formula; space group; case; functional; remark; result
NbVB4; Immm, orthorhombic; -; r²SCAN; -; ρλ product along the least favorable axis 13.9 ×10⁻¹⁶ Ω m²
ZnSi2Bi2; P3; -; r2SCAN+rVV10; -; net magnetization 0.00 μB/atom
C14H14BrNO3; P-1; -; r2SCAN+rVV10; -; "number of electrons in occupied 2p states per C atom 2.7; centroid of the occupied C 2p PDOS (E_VBM = 0) -5.14 eV; number of electrons in occupied 1s states per H atom 0.7; centroid of the occupied H 1s PDOS (E_VBM = 0) -5.40 eV; number of electrons in occupied 2p states per O atom 4.5; centroid of the occupied O 2p PDOS (E_VBM = 0) -3.94 eV"
PmDyV2O8; I-4m2; -; r²SCAN; -; splitting of the top two valence bands 0.02 eV
Y8CoZn2; C2/m; -; r²SCAN; -; "shear modulus of elasticity 23.3 GPa; Young's modulus 60.5 GPa; negative ratio of transverse to axial strain 0.30; ρ 5.10 g/cm3; incompressibility K 50.6 GPa; Ranganathan–Ostoja-Starzewski anisotropy index 1.5"
Y4SnGeC; Cmcm, orthorhombic; -; r²SCAN; -; heat of formation -0.81 eV per atom
ordered Ga0.25Al0.75Sb; P-43m, cubic; electrons; r2SCAN + spin-orbit coupling; The undoped crystal's own electrons and holes change the coefficient by 10 μV/K or more up to 10¹⁸ per cm³ at 900 K, and the second set's often at heavier doping and lower temperature too. Those values hang on the gap, and on giving electrons and holes the same relaxation time. r2SCAN usually makes a gap too narrow. HSE06 gives these bands a gap of 0.90 eV; "largest ratio of power factor to scattering time at room temperature 2.2 ×10¹⁰ W/(m K² s); largest ratio of power factor to scattering time at 600 K 11 ×10¹⁰ W/(m K² s); largest ratio of power factor to scattering time at 900 K 28 ×10¹⁰ W/(m K² s)"
CaAs2O6; P63/mcm, hexagonal; 600 K; r²SCAN; -; "percentage ratio of third-order to harmonic forces under classical thermal sampling 16; % of heat-carrying phonon scattering from 4ph processes 7; tunnelling contribution as a percentage of thermal conductivity 7"
K3PbCe2S6; C2/m; -; r2SCAN+rVV10; -; heat of formation -1.78 eV per atom
Y2Ti2O7; C2/m, monoclinic; holes; HSE06 + spin-orbit coupling; -; "Seebeck coefficient at 900 K and a carrier concentration of 1e+18 cm⁻³ 825 μV/K; Seebeck coefficient at 900 K and a carrier concentration of 1e+19 cm⁻³ 626 μV/K; Seebeck coefficient at 900 K and a carrier concentration of 1e+20 cm⁻³ 429 μV/K; Seebeck coefficient at 900 K and a carrier concentration of 1e+21 cm⁻³ 238 μV/K"
ordered MgSe0.25Te0.75; R3m, rhombohedral; fixed Mg4STe3 cell; GGA-PBEsol; -; "lowest optical-branch frequency at the BZ center (negative for an imaginary mode) 25.97 cm⁻¹; average high-frequency dielectric constant 5.478; long-wavelength index of refraction (isotropic average) 2.341; optical birefringence (extraordinary minus ordinary) 0.001"
Fd-3m La2Sn2O7(100) grown on Fd-3m C(100); -; -; r2SCAN+rVV10; -; minimum interfacial distance 1.22 Å
CsRb2CoO4(O2); Ibam; -; r2SCAN+U; -; "ρ 3.86 g/cm3; decomposition energy ΔEd (compound minus competing phases) 140 meV per atom"
GaVO4; C2/m; interstitial O; HSE; -; "(2+/+) defect level above the top of the valence band 1.09 eV; (2+/+) defect level below the bottom of the conduction band 2.62 eV; (+/0) defect level above the top of the valence band 1.68 eV; (+/0) defect level below the bottom of the conduction band 2.03 eV; (0/2-) defect level above the top of the valence band 1.95 eV; (0/2-) defect level below the bottom of the conduction band 1.77 eV"
C12H10Br2N2Zn; P-1, triclinic; -; r2SCAN+rVV10 shifted to the HSE06 gap; -; "index of refraction at 29° to the a-axis for a wavelength of 589 nm 1.68; n(589 nm) at 37° from the b axis 1.97; refractive index n for 589 nm light polarised at 50° to the c axis 2.45"
Ti5Ga3Al; P63/mcm; -; r²SCAN; -; atomic volume 15.9 Å³/atom